{"formula": "cubic tetranickel nitride", "case": "-1.2% biaxial strain in the (001) plane", "xc": "MS-B86bl", "remark": "doubtful: the cells may be in different spin or electronic states, so their differences needn't come from the stated change", "density of states within about 0.2 eV of the Fermi level [states/eV per atom]": 1.205, "spin polarisation near the Fermi level [%]": -26.61, "largest spin moment on one atom [μB]": 0.780}
{"formula": "ordered Mg0.25Cd0.75S0.5Se0.5", "sg": "R-3m, No. 166", "xc": "GGA-PBEsol", "density of states within about 0.2 eV of the Fermi level [states/eV per atom]": 0.067}
{"formula": "cubic BaNbO3", "xc": "SCAN", "density of states within about 0.2 eV of the Fermi level [states/eV per atom]": 0.254}
{"formula": "HfFePb2O6", "sg": "Fm-3m", "xc": "LDA", "density of states within about 0.2 eV of the Fermi level [states/eV per atom]": 0.407, "spin polarisation near the Fermi level [%]": -96.88, "largest spin moment on one atom [μB]": 1.629}